Calculated properties

r²SCAN predicts that the (111) facet of NaCl-type scandium arsenide (terminated by a half-occupied layer of As over Sc) has a tensile surface stress τ averaged over in-plane directions of -0.6 N/m. r²SCAN predicts that the (100) facet of TbRhIn₅ (P4/mmm) (terminated by a half-occupied layer of In over TbRhIn₂) has a tensile surface stress τ averaged over in-plane directions of 1.7 N/m. r²SCAN gives the (010) facet of Fe₃Si₄ (C2/m) (terminated by Fe₃Si₄ over Fe₃Si₄) a tensile surface stress τ averaged over in-plane directions of 1.6 N/m. r²SCAN predicts that the (211) surface of CaY3In2 (Pmma) (ending in YIn over CaY) has a tensile surface stress τ averaged over in-plane directions of 0.7 N/m. r2SCAN+rVV10 predicts that the (101) facet of ThBi₂ (P4/nmm) (terminated by Bi over Bi and Th) has a tensile surface stress τ averaged over in-plane directions of 1.4 N/m. r²SCAN predicts that the (001) facet of Sc₂Rh₅P₂ (P4/mmm) (terminated by a half-occupied layer of Sc over P) has a tensile surface stress τ averaged over in-plane directions of 1.9 N/m. r2SCAN+U predicts that the (20-21) surface of 2H-BaNiO3 (P63/mmc) (ending in half a plane of Ni over O) has a tensile surface stress τ averaged over in-plane directions of 1.1 N/m. r²SCAN gives the (110) facet of bcc chromium (terminated by Cr over Cr) a tensile surface stress τ averaged over in-plane directions of -1.1 N/m. r2SCAN+rVV10 predicts that the (10-10) surface of In2Se3 (P-3m1) (ending in Se (out of InSe) over In (out of InSe) and Se) has a tensile surface stress τ averaged over in-plane directions of 0.1 N/m. r²SCAN gives the (311̄) facet of Ca₂ScTaN₄ (P2/m) (terminated by Ca₂ScTaN₄ over Ca₂ScTaN₄) a tensile surface stress τ averaged over in-plane directions of 0.0 N/m. r²SCAN gives the (010) facet of Ti₅Ge₄ (Pnma) (terminated by Ge over Ti) a tensile surface stress τ averaged over in-plane directions of 1.8 N/m. r2SCAN+rVV10 predicts that the (1̄11) facet of C₂₆H₂₈CdN₄O₈ (P1̄) (terminated by H over H (out of C₃H), C, HO (out of H₂O₂N), H (out of CH₃), CH₂ (out of CH₃), H, HO, HON (out of H₂O₂N), CH, H, CH₂, 3 C (out of C₃H), N, C₃H and 3 C) has a tensile surface stress τ averaged over in-plane directions of 0.0 N/m.